Calculated properties

Q: What does r²SCAN0 give for Be₃Mg₃S₅Te (P3m1)?
A: The unit cell volume (Z = 1) is 235.2 Å³.

Q: What does LDA give for NbWCo₆ (P6̄m2)?
A: The unit cell volume (8 atoms) is 88.63 Å³ and the volume per atom is 11.08 Å³.

Q: What does r2SCAN give for GeRu2O5 (Cmc21)?
A: The unit cell volume (Z = 16) is 1318 Å³.

Q: What does PET-OMat-S+D3(BJ) (machine-learned potential) give for Ga2AlAs3 (I-4m2)?
A: The unit cell volume (12 atoms) is 274.7 Å³ and the volume per atom is 22.89 Å³.

Q: What does PET-OMat-S (machine-learned potential) give for IrSi (P2₁3)?
A: The unit cell volume (Z = 4) is 109.0 Å³ and the volume per atom is 13.62 Å³.

Q: What does PBEsol give for IrCo₂Ni (P4/mmm) (remark: not the ground state)?
A: The unit cell volume is 45.70 Å³, the number of formula units Z is 1 and the volume per atom is 11.43 Å³.

Task: estimate the PBEsol result for Os₄FeGa₅ (P4/mmm).
Answer: unit cell volume 133.3 Å³ and number of formula units Z 1

Q: What does vdW-DF2 give for Ga₄AlN₅ (I4̄m2)?
A: The unit cell volume is 243.8 Å³ and the number of formula units Z is 2.

Task: estimate the r2SCAN result for Cs₂TlYI₆ (Fm3̄m).
Answer: unit cell volume (40 atoms) 2059 Å³

Q: What does r2SCAN give for Sr₂PtCuAl₄ (Pm)?
A: The unit cell volume (8 atoms) is 175.8 Å³.

Q: What does PBEsol give for Co₂InAg₃Cu₄ (Amm2)?
A: The unit cell volume (Z = 2) is 273.6 Å³.

Task: estimate the r²SCAN+rVV10 result for Y₂NbS₅ (P1).
Answer: unit cell volume (72 atoms) 1432 Å³

Q: What does MACE-MPA-0 (machine-learned potential) give for AgHg2GaO4 (P2/m)?
A: The unit cell volume (Z = 1) is 122.6 Å³.

Q: What does r2SCAN give for BaVN2 (Cmce)?
A: The unit cell volume (32 atoms) is 529.0 Å³.

Q: What does PBEsol give for Ho2ScHfB8 (P6/mmm)?
A: The unit cell volume (Z = 1) is 127.7 Å³.

Q: What does PBEsol give for TaCu (P-6m2)?
A: The unit cell volume is 30.08 Å³, the number of formula units Z is 1 and the volume per atom is 15.04 Å³.

Task: estimate the r²SCAN+rVV10 result for CuSb (Pmma).
Answer: unit cell volume 163.0 Å³, number of formula units Z 4 and volume per atom 20.38 Å³

Task: estimate the rev-vdW-DF2 result for tetragonal Ta₅Si₃.
Answer: unit cell volume 507.2 Å³ and number of formula units Z 4

Q: What does PET-MAD-S 1.6+D3(BJ) (machine-learned potential) give for BSi2As (I-42d)?
A: The unit cell volume is 256.1 Å³ and the number of formula units Z is 4.

Q: What does Stillinger-Weber (force field) give for CdHgS₂ (P3m1)?
A: The unit cell volume is 299.8 Å³ and the number of formula units Z is 3.

Q: What does PBE give for Ti₆IrSb (Pm3̄)?
A: The unit cell volume is 133.7 Å³ and the number of atoms in the cell is 8.

Q: What does HSE06 give for SrRuCoAs₂ (I4̄m2)?
A: The unit cell volume (10 atoms) is 187.6 Å³.

Task: estimate the LDA result for RhGe₂ (Fm3̄m).
Answer: unit cell volume (Z = 4) 198.0 Å³

Q: What does rVV10 give for SnSTe (P6̄m2)?
A: The unit cell volume (12 atoms) is 335.9 Å³.